Calculated properties

HSEsol gives KAu3S2 (R-3m) a calculated minimum direct band gap of 3.71 eV and a ρ of 6.48 g/cm^3.

hybrid DFT (HSE06) predicts that α-B2O3 (P3121) has a calculated minimum direct band gap of 8.63 eV and a ρ of 2.43 g/cm^3. In experiments on B2O3 (P3121), the density is 2.56 g/cm³ (B2O3-I (hexagonal)).